First-principles data

When InHF2 (space group P63/mmc) is calculated with HSE06, the mass per unit volume is 3.228 g/cm^3, the ⟨d$_{NN}$⟩ is 1.555 angstrom, the a-axis length is 4.329 angstrom, the c-axis length is 9.752 angstrom and the average In-site bond length (6 nearest neighbors) is 2.819 angstrom.
We ran r2SCAN+rVV10 on non-crystalline Al$_2$O$_3$–SiO$_2$ (53.8 mol% Al$_2$O$_3$, 46.2 mol% SiO$_2$) (remark: a learned potential made the glass) and found that its mass density ρ$_m$ is 2.934 g/cm^3, its E-modulus is 117.253 GPa, its average number of nearest neighbors per cation is 4.435, its bond length (mean) is 1.761 angstrom and its ΔE$_f$ is -3.106 eV atom⁻¹.
When W$_6$Ge (space group Pmmm) is calculated with r2SCAN, the mass per unit volume is 17.72 g/cm^3, the E$_{compound}$ − E$_{competing}$ phases is 177 meV per atom, the energy of cohesion is 7.21 eV atom⁻¹ and the N(E$_F$) is 0.45 per eV per atom.
We ran r2SCAN+U on Sr$_2$CoGe$_2$O$_7$ (space group P$\bar{4}$2$_1$m) and found that its mass per unit volume is 4.58 g/cm^3.
When body-centered cubic La is calculated with r2SCAN (remark: elastically unstable), the mass per unit volume is 6.03 g/cm^3. As measured, La (Im-3m) has a density of 5.97 g/cm³ (γ, higher allotrope, not at 20 C).
When Rh$_3$In$_2$Sn$_2$ (space group R$\bar{3}$m) is calculated with r2SCAN, the mass per unit volume is 9.99 g/cm^3, the E$_{compound}$ − E$_{competing}$ phases is 13 meV per atom, the energy of cohesion is 4.42 eV atom⁻¹ and the N(E$_F$) is 0.25 per eV per atom.
When Ba$_2$CuTe$_3$ (space group Cmcm) is calculated with r2SCAN, the mass per unit volume is 5.29 g/cm^3, the E$_{compound}$ − E$_{competing}$ phases is 23 meV per atom, the energy of cohesion is 3.88 eV atom⁻¹ and the N(E$_F$) is 0.15 per eV per atom.
We ran r2SCAN on Ca4Zn3F14 (space group P-62m) and found that its mass per unit volume is 4.14 g/cm^3.
We ran r2SCAN on LuPdSn (space group F$\bar{4}$3m) and found that its mass per unit volume is 9.60 g/cm^3, its E$_{compound}$ − E$_{competing}$ phases is 31 meV per atom, its energy of cohesion is 4.79 eV atom⁻¹ and its N(E$_F$) is 0.86 per eV per atom.
When BaTbCuTeS$_2$ (space group Pnma) is calculated with r2SCAN, the mass per unit volume is 5.98 g/cm^3 and the E$_{compound}$ − E$_{competing}$ phases is 20 meV per atom.
When RuIrO$_5$ (space group C2/m) is calculated with r2SCAN+rVV10, the mass per unit volume is 7.97 g/cm^3, the energy of cohesion is 5.01 eV atom⁻¹ and the N(E$_F$) is 0.115 per eV per atom.
We ran r2SCAN+rVV10 on Li$_2$CdSnS$_4$ (space group Pmn2$_1$) and found that its mass per unit volume is 3.45 g/cm^3, its E$_{compound}$ − E$_{competing}$ phases is -11 meV per atom and its energy of cohesion is 3.55 eV atom⁻¹.